Simulation summary

With r2SCAN+rVV10, we obtain for FrK5I6 in C2/m an electric field gradient (EFG) Vzz at francium nuclei of 1.65 ×10²¹ V/m² and an EFG asymmetry parameter η at the Fr site of 0.08. Calculations on CaPdAl in Pbcm, No. 57 with DFT (r2SCAN) yield an electric field gradient (EFG) Vzz at calcium nuclei of -2.54 ×10²¹ V/m², an EFG asymmetry parameter η at the Ca site of 0.45, a Ca quadrupolar coupling magnitude of 2.51 MHz, a highest NQR transition frequency for Ca of 0.527 MHz, an electric field gradient (EFG) Vzz at aluminum nuclei of -2.20 ×10²¹ V/m² and an EFG asymmetry parameter η at the Al site of 0.46. With r2SCAN+rVV10, we obtain for MnSn₂SbS₅ in Cmc2₁, No. 36 an electric field gradient (EFG) Vzz at manganese nuclei of 2.62 ×10²¹ V/m², an EFG asymmetry parameter η at the Mn site of 0.97, a Mn quadrupolar coupling magnitude of 20.9 MHz, a highest NQR transition frequency for Mn of 5.55 MHz, an electric field gradient (EFG) Vzz at antimony nuclei of -4.49 ×10²¹ V/m² and an EFG asymmetry parameter η at the Sb site of 0.43. Calculations on LuOsB₂ in Pnma, No. 62 with DFT (r2SCAN) yield an electric field gradient (EFG) Vzz at lutetium nuclei of 6.84 ×10²¹ V/m², an EFG asymmetry parameter η at the Lu site of 0.20, a Lu quadrupolar coupling magnitude of 577 MHz, a highest NQR transition frequency for Lu of 123 MHz and an EFG asymmetry parameter η at the B site of 0.88. Calculations on Rb4OICl in Cmcm with r2SCAN+rVV10 yield an electric field gradient (EFG) Vzz at oxygen nuclei of 0.99 ×10²¹ V/m², an EFG asymmetry parameter η at the O site of 0.07, an O quadrupolar coupling magnitude of 0.613 MHz, a highest NQR transition frequency for O of 0.184 MHz, an electric field gradient (EFG) Vzz at iodine nuclei of -4.21 ×10²¹ V/m² and an EFG asymmetry parameter η at the I site of 0.34. With DFT (r2SCAN), we obtain for LiAu₆In in P6̄m2, No. 187 an electric field gradient (EFG) Vzz at lithium nuclei of -0.04 ×10²¹ V/m², an electric field gradient (EFG) Vzz at indium nuclei of 0.79 ×10²¹ V/m², an EFG asymmetry parameter η at the In site of 0.00, an In quadrupolar coupling magnitude of 14.8 MHz and a highest NQR transition frequency for In of 2.46 MHz. With DFT (r2SCAN), we obtain for EuCoOS in P63mc an electric field gradient (EFG) Vzz at cobalt nuclei of 1.59 ×10²¹ V/m², an EFG asymmetry parameter η at the Co site of 0.00, a Co quadrupolar coupling magnitude of 16.2 MHz, a highest NQR transition frequency for Co of 3.47 MHz, an electric field gradient (EFG) Vzz at oxygen nuclei of 3.30 ×10²¹ V/m² and an EFG asymmetry parameter η at the O site of 0.00. With r2SCAN+rVV10, we obtain for LaZnSb in P3m1 an electric field gradient (EFG) Vzz at lanthanum nuclei of 5.17 ×10²¹ V/m², an EFG asymmetry parameter η at the La site of 0.00, a La quadrupolar coupling magnitude of 25.8 MHz, a highest NQR transition frequency for La of 5.52 MHz, an electric field gradient (EFG) Vzz at zinc nuclei of -1.54 ×10²¹ V/m² and an EFG asymmetry parameter η at the Zn site of 0.00. With r2SCAN+rVV10, we obtain for Sr₃In₂Cl₈ in C2/m, No. 12 an electric field gradient (EFG) Vzz at indium nuclei of -0.91 ×10²¹ V/m², an EFG asymmetry parameter η at the In site of 0.65, an In quadrupolar coupling magnitude of 17.0 MHz and a highest NQR transition frequency for In of 2.74 MHz. With r2SCAN+U, we obtain for LiIn2CrCl6 in Fm-3m an electric field gradient (EFG) Vzz at lithium nuclei of 0.00 ×10²¹ V/m², an electric field gradient (EFG) Vzz at indium nuclei of 0.00 ×10²¹ V/m², an electric field gradient (EFG) Vzz at chromium nuclei of 0.00 ×10²¹ V/m², an electric field gradient (EFG) Vzz at chlorine nuclei of 11.7 ×10²¹ V/m², an EFG asymmetry parameter η at the Cl site of 0.00 and a Cl quadrupolar coupling magnitude of 23.1 MHz. With DFT (r2SCAN), we obtain for SrAgCrSe₃ in P2₁/m, No. 11 an electric field gradient (EFG) Vzz at silver nuclei of 2.95 ×10²¹ V/m², an EFG asymmetry parameter η at the Ag site of 0.68, an electric field gradient (EFG) Vzz at strontium nuclei of 1.66 ×10²¹ V/m², an EFG asymmetry parameter η at the Sr site of 0.26, a Sr quadrupolar coupling magnitude of 12.2 MHz and a highest NQR transition frequency for Sr of 2.03 MHz. With DFT (r2SCAN), we obtain for SrRh₄As₃ in P4/mmm, No. 123 an electric field gradient (EFG) Vzz at strontium nuclei of -3.61 ×10²¹ V/m², an EFG asymmetry parameter η at the Sr site of 0.00, a Sr quadrupolar coupling magnitude of 26.6 MHz, a highest NQR transition frequency for Sr of 4.44 MHz, an electric field gradient (EFG) Vzz at rhodium nuclei of 0.64 ×10²¹ V/m² and an EFG asymmetry parameter η at the Rh site of 0.24.